Simulation summary

With DFT (r2SCAN), we obtain for the (212) surface of Nb2RhB2 in P4/mnc a surface energy of 2.72 J/m².
Calculations on the (011) surface of LiTaSiO5 in P21/c with DFT (r2SCAN) yield a surface energy of 1.19 J/m².
With DFT (r2SCAN), we obtain for the (11-1) surface plane of Al₂CoMn₅Ta₄ in C2/m a surface energy of 2.53 J/m².
With DFT (r2SCAN), we obtain for the (001) surface plane of K₃As₂Te₄ in P2₁/c a surface energy of 0.17 J/m².
Calculations on the (11-22) surface plane of Ga₃ZnTi₅ in P6₃/mcm with DFT (r2SCAN) yield a surface energy of 1.80 J/m².
With DFT (r2SCAN), we obtain for the (110) surface plane of AlCo₂Ta₂Sb in I-42d (terminated by AlCo2Ta2Sb over AlCo2Ta2Sb) a surface energy of 2.51 J/m².
With r2SCAN+rVV10, we obtain for the (11-23) surface plane of InBeAsTe in R3m a surface energy of 0.67 J/m².
With DFT (r2SCAN), we obtain for the (100) surface of Ba4Zr3TiO12 in P4/mmm a surface energy of 1.12 J/m².
Calculations on the (001) surface plane of Sc₅S₆ in C2/m (terminated by a half-occupied layer of Sc over 3 S) with DFT (r2SCAN) yield a surface energy of 1.18 J/m².
With DFT (r2SCAN), we obtain for the (112) surface plane of Be₂BPN₄ in I-4 a surface energy of 2.92 J/m².
Calculations on the (100) surface plane of Hg₃Te₂Br₂ in I2₁3 (terminated by a half-occupied layer of Br over a half-occupied layer of Hg, a half-occupied layer of Br and Hg) with r2SCAN+rVV10 yield a surface energy of 0.36 J/m².
With DFT (r2SCAN), we obtain for the (101) surface plane of V₃CdHgAgSr₂O₁₂ in Ibca (remark: perhaps lowered by a distortion) a surface energy of 0.84 J/m².
With DFT (r2SCAN), we obtain for the (110) surface of RuBe7Ge8As16 in P1 a surface energy of 0.82 J/m².
Calculations on the (10-11) surface plane of PbCuSc in P6₃mc with DFT (r2SCAN) yield a surface energy of 1.34 J/m².
Calculations on the (210) surface plane of ordered Ge₀.₁₂₅Si₀.₈₇₅C in P-4m2 with DFT (r2SCAN) yield a surface energy of 3.46 J/m².
Calculations on the (10-11) surface of Ba3OS2 in P-3m1 (ending in half a plane of O over Ba) with r2SCAN+rVV10 yield a surface energy of 0.58 J/m².
Calculations on the (201) surface plane of RuCd₂Cl₆ in C2/m with r2SCAN+rVV10 yield a surface energy of 0.25 J/m².
With r2SCAN+U+rVV10, we obtain for the (210) surface plane of CrLiF₆ in Pna2₁ a surface energy of 0.21 J/m².
Calculations on the (001) surface plane of TcVN₄H₄ in Pbcm with r2SCAN+rVV10 yield a surface energy of 0.23 J/m².
With DFT (r2SCAN), we obtain for the (110) surface plane of Cr₈V in I4/mmm a surface energy of 2.76 J/m².
With DFT (r2SCAN), we obtain for the (101) surface plane of Tl₃Pr₅ in I4/mcm (terminated by Pr over Tl) a surface energy of 0.85 J/m².
Calculations on the (0001) surface of Zn2Mo3O8 in P63mc with r2SCAN+U (remark: may be polar) yield a surface energy of 1.05 J/m².
Calculations on the (100) surface of KLi2F3 in I4/mmm (9.4 Å film) with r2SCAN+D3(BJ) yield a surface energy of 0.66 J/m².
With DFT (r2SCAN), we obtain for the (10-10) surface plane of anti-CdI2-type Ti₂O in P-3m1 (terminated by a half-occupied layer of O over Ti) a surface energy of 2.31 J/m².
Calculations on the (001) surface of BiCu3S3 in P212121 (ending in Cu over S) with DFT (r2SCAN) yield a surface energy of 0.39 J/m².
Calculations on the (001) surface of CsLaCu2OI4 in P2/m (another cut) with DFT-PBEsol yield a surface energy of 0.03 J/m².
With MS-PBEl, we obtain for the (010) surface plane of Ag₃Au₂ in Fdd2 (10.5 Å thick) (remark: doubtful: it includes the strain energy of another functional's geometry) a surface energy of 0.81 J/m².
Calculations on the (010) surface plane of YGe₃ in Cmcm with DFT (r2SCAN) yield a surface energy of 0.94 J/m².
Calculations on the (110) surface plane of Heusler SnCuRh₂ with DFT (r2SCAN) yield a surface energy of 1.72 J/m².
With r2SCAN+rVV10, we obtain for the (011) surface plane of TaI₂Cl₂ in Immm a surface energy of 0.13 J/m².
With DFT (r2SCAN), we obtain for the (110) surface plane of Zn₇Mo in Fm-3m a surface energy of 1.36 J/m².
With DFT (r2SCAN), we obtain for the (10-14) surface plane of Tc₅Sr₄O₁₅ in R-3m (remark: perhaps lowered by a distortion) a surface energy of 1.43 J/m².